Calculated properties

PBE+D3(BJ) run on InAlPAs (P3m1), -0.75% biaxial strain in the (0001) plane finished: mean atomic volume = 24.0 Å3/atom